Simulation summary

formula, space group, method, result
Na2P2S6, P21/m, DFT (r2SCAN), minimum phosphorus–sulfur bond distance d_min 1.96 Å; minimum sodium–sulfur bond distance d_min 2.87 Å
Ni4Ag2Si7, C2/m, DFT (r2SCAN), minimum nickel–silicon bond distance d_min 2.26 Å; minimum silver–silicon bond distance d_min 2.57 Å
Ti2Ta4Nb, P-1, DFT (r2SCAN), shortest Ti–Ti distance 2.79 Å; minimum titanium–niobium bond distance d_min 2.80 Å; minimum tantalum–niobium bond distance d_min 2.81 Å
Zn-Ga-Al compound Zn2Ga3Al4, C2/m, DFT (r2SCAN), minimum zinc–gallium bond distance d_min 2.75 Å; minimum gallium–aluminum bond distance d_min 2.79 Å
Li2CuHgF6 (lithium copper mercury fluoride), P21/c, r²SCAN+U, minimum lithium–fluorine bond distance d_min 1.88 Å; minimum copper–fluorine bond distance d_min 1.90 Å; minimum mercury–fluorine bond distance d_min 2.25 Å
Pd-Pt-Ga compound Pd2PtGa, P4/mmm, DFT (r2SCAN), shortest Pd–Pd distance 2.74 Å; minimum platinum–gallium bond distance d_min 2.74 Å
TlAgPdF6 (thallium silver palladium fluoride), P42nm, DFT (r2SCAN), minimum palladium–fluorine bond distance d_min 1.93 Å; minimum silver–fluorine bond distance d_min 2.42 Å; minimum thallium–fluorine bond distance d_min 2.56 Å
Rb3AlAs2 (rubidium aluminum arsenide), Ibam, r²SCAN+rVV10, minimum aluminum–arsenic bond distance d_min 2.54 Å; shortest Rb–Rb distance 3.36 Å; minimum rubidium–arsenic bond distance d_min 3.38 Å
MnSbPoO6, Cc, r²SCAN+U, minimum manganese–oxygen bond distance d_min 1.92 Å; minimum antimony–oxygen bond distance d_min 1.97 Å; minimum polonium–oxygen bond distance d_min 2.13 Å
Na3Pu2SnS6 (sodium plutonium tin sulfide), C2/m, DFT (r2SCAN), minimum plutonium–sulfur bond distance d_min 2.75 Å; minimum sodium–sulfur bond distance d_min 2.88 Å; minimum tin–sulfur bond distance d_min 2.88 Å
La-Sc-Ga compound La3Sc2Ga4, C2/m, DFT (r2SCAN), shortest Ga–Ga distance 2.66 Å; minimum scandium–gallium bond distance d_min 2.74 Å; minimum lanthanum–gallium bond distance d_min 3.19 Å
Sc4AuSnN (scandium gold tin nitride), Cmcm, DFT (r2SCAN), minimum scandium–nitrogen bond distance d_min 2.19 Å; minimum scandium–gold bond distance d_min 2.77 Å; minimum scandium–tin bond distance d_min 2.88 Å
Hf-Co-Al compound Hf2CoAl3, P63/mmc, DFT (r2SCAN), minimum cobalt–aluminum bond distance d_min 2.55 Å; minimum hafnium–aluminum bond distance d_min 2.97 Å
Y4AuAsTe2, P2/m, r²SCAN+rVV10, minimum yttrium–arsenic bond distance d_min 2.88 Å; minimum yttrium–gold bond distance d_min 2.89 Å; minimum yttrium–tellurium bond distance d_min 3.10 Å
Y4AlGe8 (yttrium aluminum germanide), Pmm2, DFT (r2SCAN), minimum aluminum–germanium bond distance d_min 2.40 Å; shortest Ge–Ge distance 2.56 Å; minimum yttrium–germanium bond distance d_min 2.95 Å
Y-Rh-Zn compound Y5Rh2Zn, I4/mcm, DFT (r2SCAN), minimum yttrium–rhodium bond distance d_min 2.85 Å; minimum yttrium–zinc bond distance d_min 3.24 Å
AlSe (aluminum selenide), P-6m2, r²SCAN+rVV10, minimum aluminum–selenium bond distance d_min 2.45 Å
RbSrGaF6, P312, DFT (r2SCAN), minimum gallium–fluorine bond distance d_min 1.90 Å; minimum strontium–fluorine bond distance d_min 2.41 Å; minimum rubidium–fluorine bond distance d_min 2.84 Å
Er-Zn compound ErZn5, P63/mmc, DFT (r2SCAN), shortest Zn–Zn distance 2.45 Å; minimum erbium–zinc bond distance d_min 3.02 Å
Sc-Au-Zn-Ga compound ScAu2Zn2Ga2, R-3m, DFT (r2SCAN), minimum gold–gallium bond distance d_min 2.57 Å; minimum gold–zinc bond distance d_min 2.61 Å; minimum scandium–gallium bond distance d_min 2.87 Å
Ca-Zn-Al compound Ca3ZnAl, Cmcm, DFT (r2SCAN), minimum calcium–aluminum bond distance d_min 3.17 Å; minimum calcium–zinc bond distance d_min 3.18 Å
BaCuMgSe3, Cmcm, DFT (r2SCAN), minimum copper–selenium bond distance d_min 2.41 Å; minimum magnesium–selenium bond distance d_min 2.72 Å; minimum barium–selenium bond distance d_min 3.31 Å
Pd-Pt compound Pd5Pt, Cmmm, DFT (r2SCAN), shortest Pd–Pd distance 2.76 Å; minimum palladium–platinum bond distance d_min 2.76 Å
Bi(NO3)(SeO3), C2/c, r²SCAN+rVV10, minimum nitrogen–oxygen bond distance d_min 1.23 Å; minimum selenium–oxygen bond distance d_min 1.69 Å; minimum bismuth–oxygen bond distance d_min 2.19 Å
Li6Ce2UN6, P-31m, DFT (r2SCAN), minimum lithium–nitrogen bond distance d_min 2.05 Å; minimum uranium–nitrogen bond distance d_min 2.29 Å; minimum cerium–nitrogen bond distance d_min 2.46 Å
YRh2Zn, Fm-3m, DFT (r2SCAN), minimum rhodium–zinc bond distance d_min 2.77 Å; minimum yttrium–rhodium bond distance d_min 2.77 Å
Mg-Hf-Ir compound MgHfIr2, P4/mmm, DFT (r2SCAN), minimum hafnium–iridium bond distance d_min 2.75 Å; minimum magnesium–iridium bond distance d_min 2.75 Å
La-Sc-Sn compound La9ScSn2, P4/mmm, DFT (r2SCAN), shortest La–La distance 3.56 Å; minimum lanthanum–tin bond distance d_min 3.57 Å; minimum lanthanum–scandium bond distance d_min 3.59 Å
RbLi2MoBr8 (rubidium lithium molybdenum bromide), P-1, r²SCAN+U+rVV10, minimum lithium–bromine bond distance d_min 2.48 Å; minimum molybdenum–bromine bond distance d_min 2.48 Å; minimum rubidium–bromine bond distance d_min 3.44 Å
NpCmPo6, Amm2, r²SCAN+rVV10, shortest Po–Po distance 3.20 Å; nearest-neighbour distance d(Cm–Po) 3.33 Å; minimum neptunium–polonium bond distance d_min 3.33 Å
YPdSi (yttrium palladium silicide), Imm2, DFT (r2SCAN), minimum palladium–silicon bond distance d_min 2.50 Å; minimum yttrium–palladium bond distance d_min 2.91 Å; minimum yttrium–silicon bond distance d_min 2.95 Å
C8H10CoN4O6S2, P-1, r²SCAN+rVV10, minimum cobalt–oxygen bond distance d_min 2.00 Å